[r2SCAN meta-GGA] Sr2Rh4AgSb3 in P-4m2 (remark: metallic, and in good metals electrons carry most of the heat): B/G = 3.88, v_l = 4.15 km/s, transverse elastic wave velocity v_t = 1.82 km/s, average acoustic velocity = 2.05 km/s, θ_Debye = 219 K, minimum lattice thermal conductivity κ_min = 0.56 W/(m K)
[r²SCAN+rVV10] ZnSnP2 in P-4m2: calculated bandgap = 0.9 eV; vs measured: ZnSnP2 (chalcopyrite, I-42d): band gap = 1.45 eV (300 K, direct, undoped)
[r²SCAN+U] Ba2La2CoTe2O12 in R-3, rhombohedral: root mean square atomic displacement (Ba, ∥ c, 298 K) = 0.095 Å, rms thermal displacement of Ba atoms normal to the c axis at 298 K = 0.085 Å, root mean square atomic displacement (La, ∥ c, 298 K) = 0.072 Å, rms thermal displacement of La atoms normal to the c axis at 298 K = 0.073 Å, root mean square atomic displacement (Co, ∥ c, 298 K) = 0.077 Å, rms thermal displacement of Co atoms normal to the c axis at 298 K = 0.068 Å
[PET-OMat-S (machine-learned potential)] (311)-oriented L12 Ni3Ge surface, 4.3 Å film: surface energy per unit area = 1.8 J/m2
[r²SCAN+rVV10 with HSE06 band edges] HgGa4Sb4Te in R3m, Te vacancy, in the growth that favours it most: defect formation energy at the valence band maximum (q = +2) = 1.50 eV, defect formation energy at the valence band maximum (q = +1) = 1.60 eV, defect formation energy at the valence band maximum (q = 0) = 1.07 eV, defect formation energy at the valence band maximum (q = -1) = 1.27 eV, defect formation energy at the valence band maximum (q = -2) = 1.59 eV
[r²SCAN+rVV10] Cs2Cu2TiTe4 in C222, orthorhombic: calculated bandgap = 1.1 eV
[HSE06 with spin–orbit coupling] W2SeS3 in P-6m2, hexagonal: thermopower S (undoped, T = 600 K) = -291 μV/K, thermopower S (undoped, T = 900 K) = -232 μV/K
[HSE06 hybrid DFT] Ca5Al2P6 in Pbam, orthorhombic, phosphorus vacancy defect, site 4h at 0.01 0.41 0.5 (remark: further charges may be stable): (+/0) level relative to the valence band maximum = 0.71 eV, (+/0) level's depth below the conduction band minimum = 0.48 eV, (0/-) level relative to the valence band maximum = 0.99 eV, (0/-) level's depth below the conduction band minimum = 0.20 eV
[r2SCAN meta-GGA] K2TlAsBr6 in R3, rhombohedral, on the lattice of K2TlAsCl6: low-frequency dielectric constant = 16
[r2SCAN meta-GGA] CaHf4Rh5 in P4/mmm: g(E_F) = 0.62 per eV per atom
[r2SCAN meta-GGA] CuAgAu2 in Pmm2: volume-normalised absorption cross-section of a small spherical particle in water over 400–700 nm = 28 μm²/μm³, volume-normalised absorption cross-section of a small spherical particle in water over 700–1350 nm = 1.7 μm²/μm³
[PBEsol with spin–orbit coupling] CaScPt2 in P4/mmm, tetragonal: temperature coefficient of resistivity at 300 K = 0.35 % per K, resistivity ρ at T = 77 K = 1.9 μΩ cm, resistivity of a 8 nm nanowire along the most favorable of the three axes at 300 K = 14 μΩ cm, current-weighted average electron MFP ⟨ℓ⟩ at 300 K = 12 nm, Drude relaxation time at 300 K = 15 fs, electron thermal conductivity k_e at 300 K (WF law) = 79 W/(m K)
[HSE06+BSE] PbC2O4 in C2/c, +1.6% biaxial strain in the (010) plane: exciton binding energy (lowest direct state) = 1.621 eV, RI at 589 nm (incl. excitons) = 2.069
[r²SCAN0] BaAg2SnS4 in I222: calculated minimum direct band gap = 3.03 eV
[r²SCAN+rVV10 with HSE06 band edges] P-62m CaP(10-10) on Pnma CsPbBr3(010): valence band offset of the film with respect to the substrate = 0.53 eV
[r²SCAN+rVV10] Y7SbSe5 in Cmcm, orthorhombic, 121Sb Mössbauer spectrum: Sb isomer shift relative to InSb = 1.71 mm/s, Sb quadrupole coupling constant = 5.21 mm/s, principal EFG component V_zz at the Sb site = -11.9 ×10²¹ V/m², η_Q(Sb) = 0.96
[PBEsol+DMFT at 600 K with a fixed double counting] Y2Fe3Si4 in Cmcm, orthorhombic, double counting: fixed, bands: pbesol, kelvin: 600: relative DMFT spectral weight of the magnetic ions at the poorer gap edge (taken as 0 for no gap or a gap set by a wide band) = 0.00 %
[r²SCAN+rVV10] MnC6H2O4N2·2H2O in P-1: second-order elastic constant C11 = 70.5 GPa, second-order elastic constant C12 = 25.2 GPa, second-order elastic constant C13 = 47.8 GPa, second-order elastic constant C22 = 30.8 GPa, second-order elastic constant C23 = 25.1 GPa, second-order elastic constant C33 = 89.9 GPa
[DFT (PBEsol)] NiPt2Au9 in C2/m, monoclinic, +3% biaxial strain in the (001) plane, other dimensions held: calculated bandgap = 0.0 eV
[rev-vdW-DF2] Ge2Sn2S3Se in R3m, rhombohedral, +3.38% shear strain between [1-100] and [0001] (remark: without LO-TO splitting): ω_max(Γ) = 243 cm^-1
[r²SCAN+U] Na2Ba6Mn2Ta2O17 in P-3m1, trigonal: m_e* (∥ ab) = 3.6 m_0
[r²SCAN+rVV10] LaGeI in P-3m1, trigonal: incompressibility = 28 GPa
[r2SCAN meta-GGA] CaAg4Al6 in P-6m2, hexagonal: ε_2^inter(3 eV) = 15, ε_2^inter(5 eV) = 3.3
[r2SCAN meta-GGA] WO3 in Pbcn, (110) surface, ending in WO over 2 O, from the bulk band edges: surface EA = 6.7 eV; vs measured: WO3 (P21/c): surface electron affinity = 6.4 eV